DFT results

- Zr$_{3}$Pt$_{2}$ (P4/mbm, No. 127): r2SCAN density of states at the Fermi energy 0.97 per eV per atom
- HgPu2O2 (I4/mmm): r2SCAN density of states at the Fermi energy 0.72 per eV per atom
- La$_{2}$YPt$_{2}$ (P4/mbm, No. 127): r2SCAN density of states at the Fermi energy 1.06 per eV per atom
- BaAu$_{2}$BiSb (P2$_{1}$/m, No. 11): r2SCAN+rVV10 density of states at the Fermi energy 0.34 per eV per atom
- AgTe (C2/m): r2SCAN+rVV10 density of states at the Fermi energy 0.32 per eV per atom
- LaZrBi$_{3}$ (Pbcm, No. 57): r2SCAN+rVV10 density of states at the Fermi energy 0.41 per eV per atom
- Y$_{2}$Hf$_{3}$Zn$_{2}$ (R3m, No. 160): r2SCAN density of states at the Fermi energy 0.53 per eV per atom
- ZrMoP (P$\bar{6}$2m, No. 189): r2SCAN density of states at the Fermi energy 0.38 per eV per atom